YMgPdCu [F-43m] | r²SCAN | modulus of elasticity in shear: 19.4 GPa | Young's modulus of elasticity: 53.9 GPa | Poisson's ratio ν: 0.39 | volumetric mass density: 6.31 g cm⁻³ | bulk modulus under hydrostatic loading: 84.8 GPa | universal anisotropy index (5G_V/G_R + K_V/K_R − 6): 0.18
orthoenstatite magnesium metasilicate, Li dopant on a Mg site, Wyckoff position 8c at (0.14, 0.12, 0.51) | HSE (remark: further charges may be stable) | (−1/0) defect level above the top of the valence band: 1.03 eV | (−1/0) defect level below the bottom of the conduction band: 5.74 eV
BaTiV2O8 [C2/m] | r²SCAN | incompressibility: 55 GPa
La6Ru2N [P21/c] | r²SCAN | shortest La–N distance: 2.53 angstrom | shortest La–Ru distance: 2.56 angstrom